Calculated properties

With r²SCAN, we obtain for hexagonal GdReH9 (space group P63/mmc) a hull distance of 47 meV/atom, a cohesive energy per atom of 3.16 eV/atom, a density of 6.83 g cm⁻³ and a formation energy E_f calculated with spin–orbit coupling (SOC) of -0.190 eV/atom.
Calculations on rhombohedral KNdS2 (space group R-3m) (at 600 K) with r2SCAN+rVV10 yield a lattice thermal conductivity of 2.1 W m⁻¹ K⁻¹, a lattice thermal conductivity κ_pure of isotopically pure material of 2.1 W m⁻¹ K⁻¹, a κ_lat (grain size 100 nm) of 1.7 W m⁻¹ K⁻¹, a thermal diffusivity α (lattice only) of 1.4 mm²/s, a volumetric heat capacity at constant volume of 1.49 MJ/(m³ K) and an anharmonic phonon linewidth as a percentage of phonon frequency (weighted by heat capacity) of 3.6.
With r2SCAN with HSE06 band edges, we obtain for Ge_i in chalcopyrite BeGeN2 (in equilibrium with the phases into which the crystal would decompose) a defect formation energy at the valence band maximum (q = -2) of 18.91 eV.
Calculations on the (101) face of tetragonal Ta2Co2AlSb (space group I-42d) (TaSb termination above Co and TaAl, from the bulk band edges) with HSE yield an E_vac − E_CBM of 3.43 eV.